Simulation summary

Crystal & Space group & Functional & Hole mass in the heaviest direction [m_e] & Hole density of states mass [m_e] & Effective density of valence states at 300 K [per cm³] & experiment \\
\hline
rhombohedral bismuth selenide & No. 166 & HSE06 + SOC & 0.33 & 0.13 & 1.1e+18 & hole mass = 0.125 m_e \\